{"compound": "Lu(OH)2Br", "space_group": "P21/m", "method": "r²SCAN+rVV10", "unit cell volume [Å³]": 145.1, "number of formula units Z": 2}
{"compound": "Ni2AuAlSb2", "space_group": "R3m", "method": "GGA-PBEsol", "unit cell volume (hexagonal axes) [Å³]": 315.4, "number of atoms in the cell": 18, "volume per atom [Å³]": 17.52}
{"compound": "In5P4Sb", "space_group": "Imm2", "method": "SG4", "unit cell volume [Å³]": 537.8, "number of formula units Z": 2}
{"compound": "copper(III) oxide (Cu₂O₃)", "space_group": "Fdd2", "method": "r²SCAN", "unit cell volume (40 atoms) [Å³]": 392.0}
{"compound": "Ga5 N3 P2", "space_group": "R3̄m", "method": "r²SCAN", "unit cell volume (hexagonal axes) [Å³]": 362.7, "number of atoms in the cell": 30, "volume per atom [Å³]": 12.09}
{"compound": "KScIn₂Br₆ (potassium scandium indium bromide)", "space_group": "R3", "method": "r²SCAN", "unit cell volume (hexagonal axes, 30 atoms) [Å³]": 1073}
{"compound": "Cu3Au8Zn2", "space_group": "Cmmm", "method": "r²SCAN", "unit cell volume [Å³]": 446.7, "number of atoms in the cell": 26, "volume per atom [Å³]": 17.18}
{"compound": "WNiP (tungsten nickel phosphide)", "space_group": "P6̄2m", "method": "r²SCAN", "unit cell volume [Å³]": 109.4, "number of atoms in the cell": 9, "volume per atom [Å³]": 12.16}
{"compound": "barium tetraborate (BaB₄O₇)", "space_group": "P2₁2₁2", "method": "r²SCAN", "unit cell volume [Å³]": 212.6, "number of atoms in the cell": 24, "volume per atom [Å³]": 8.860}
{"compound": "RbCu₃Se₂ (rubidium copper selenide)", "space_group": "P3̄m1", "method": "HSE", "unit cell volume [Å³]": 175.0, "number of formula units Z": 1, "volume per atom [Å³]": 29.17}
{"compound": "krypton (Kr)", "space_group": "P6₃/mmc", "method": "r²SCAN+D3(BJ)", "remark": "doubtful: two programs disagree under rVV10", "unit cell volume [Å³]": 92.65, "number of atoms in the cell": 2, "volume per atom [Å³]": 46.33}
{"compound": "CaRhNiSi₂ (calcium rhodium nickel silicide)", "space_group": "I4̄m2", "method": "vdW-DF3-opt2", "unit cell volume [Å³]": 158.3, "number of formula units Z": 2}